DFT results

Al3Au7Ca2 [#10] by DFT-r2SCAN → C44 30.0 GPa, C55 34.3 GPa, C66 41.2 GPa, C15 -5.3 GPa, C25 -2.2 GPa, C35 3.8 GPa
Ge3Te2Se [P-3m1] by r²SCAN+rVV10 → C11 120 GPa, C12 20.4 GPa, C13 37.2 GPa, C33 100 GPa, C44 69.2 GPa, C14 25.2 GPa
IrPZr [#62] by DFT-r2SCAN → C44 125 GPa, C55 122 GPa, C66 118 GPa
C2CdMnO6 [#148] by r²SCAN+U → C15 -2.8 GPa
MgHfO3 [R3c] by DFT-r2SCAN → C11 315 GPa, C12 125 GPa, C13 101 GPa, C33 273 GPa, C44 102 GPa, C14 4.6 GPa
CaGa4La [#71] by DFT-r2SCAN → C11 161 GPa, C12 38.4 GPa, C13 22.3 GPa, C22 143 GPa, C23 29.3 GPa, C33 96.5 GPa
Cu2IrNi2Zn2 [#12] by DFT-r2SCAN → C44 88.3 GPa, C55 51.1 GPa, C66 98.8 GPa, C15 -39.5 GPa, C25 1.4 GPa, C35 38.0 GPa
BaOSnTe [#62] by r²SCAN+rVV10 → C11 37.3 GPa, C12 26.8 GPa, C13 33.6 GPa, C22 68.7 GPa, C23 25.7 GPa, C33 60.1 GPa
O6RbScSe2 [#186] by DFT-r2SCAN → C11 143 GPa, C12 47.2 GPa, C13 18.4 GPa, C33 26.4 GPa, C44 13.3 GPa
MnS6ScY2 [#14] by DFT-r2SCAN → C46 2.5 GPa
CaAsP [Cc] by DFT-r2SCAN → C46 -5.2 GPa
CS5Y6 [#12] by DFT-r2SCAN → C46 24.0 GPa
As4BaIn2Sr2 [#12] by r²SCAN+rVV10 → C44 12.4 GPa, C55 21.9 GPa, C66 26.3 GPa, C15 0.2 GPa, C25 -5.0 GPa, C35 4.1 GPa
Gd2GeO5 [#15] by DFT-r2SCAN → C11 180 GPa, C12 52.5 GPa, C13 63.8 GPa, C22 137 GPa, C23 4.0 GPa, C33 149 GPa
Ca2LaTe4Y [#10] by r²SCAN+rVV10 → C46 19.2 GPa
CsSbCl6 [C2/c] by r²SCAN+rVV10 → C46 0.6 GPa
C30H26Cu3N4O10 [#2] by r²SCAN+rVV10 → C11 33.1 GPa, C12 9.4 GPa, C13 10.7 GPa, C22 14.7 GPa, C23 7.0 GPa, C33 13.3 GPa
CuNiY [#51] by DFT-r2SCAN → C44 20.8 GPa, C55 15.9 GPa, C66 33.9 GPa
As4CdSi2Zn [#82] by DFT-r2SCAN → C16 0.1 GPa
S4TaTi [#12] by r²SCAN+rVV10 → C44 55.0 GPa, C55 35.4 GPa, C66 29.6 GPa, C15 -6.7 GPa, C25 -12.0 GPa, C35 -42.9 GPa
MgYZn11 [#12] by DFT-r2SCAN → C44 77.7 GPa, C55 65.6 GPa, C66 62.4 GPa, C15 0.5 GPa, C25 -4.1 GPa, C35 0.3 GPa
spinel CdHo2S4 by r²SCAN+rVV10 → C11 93.5 GPa, C12 62.0 GPa, C44 31.6 GPa
F3OOs [#19] by DFT-r2SCAN → C44 48.1 GPa, C55 55.5 GPa, C66 34.2 GPa
Pb2WO5 [C2/m] by DFT-r2SCAN → C46 2.0 GPa
AuBi2 [#225] by r²SCAN+rVV10 → C11 102 GPa, C12 62.7 GPa, C44 1.7 GPa
LaP5 [P21/m] by DFT-r2SCAN → C46 -11.3 GPa
MoTa2Ti4 [#2] by DFT-r2SCAN → C11 226 GPa, C12 109 GPa, C13 97.0 GPa, C22 215 GPa, C23 126 GPa, C33 225 GPa
GeMnOSe [#129] by r²SCAN+rVV10 (remark: elastically unstable) → C11 67.6 GPa, C12 29.4 GPa, C13 36.2 GPa, C33 75.0 GPa, C44 -12.1 GPa, C66 27.2 GPa
MnRh4Ru [#123] by DFT-r2SCAN → C11 483 GPa, C12 90.0 GPa, C13 169 GPa, C33 369 GPa, C44 179 GPa, C66 113 GPa
Ba5Si4 [#12] by DFT-r2SCAN → C46 1.1 GPa
C2FeO6 [#147] by r²SCAN+U+rVV10 → C15 3.6 GPa
Al2Ir3Mg [#123] by DFT-r2SCAN → C11 389 GPa, C12 137 GPa, C13 130 GPa, C33 336 GPa, C44 133 GPa, C66 134 GPa